Calculated properties

cubic Cu$_{3}$AgBr$_{4}$ (Pm$\bar{3}$m, no. 221)
functional: GFN1-xTB (tight binding)
remark: doubtful: the cell and its end members may not have kept one structure
mixing energy relative to AgBr and CuBr in the Fm$\bar{3}$m structure: 35.86 meV per atom

cubic CuAg$_{3}$Br$_{4}$ (Pm$\bar{3}$m, no. 221)
functional: r2SCAN+rVV10
remark: doubtful: it includes the strain energy of another functional's geometry
mixing energy relative to AgBr and CuBr in the Fm$\bar{3}$m structure: 31.65 meV per atom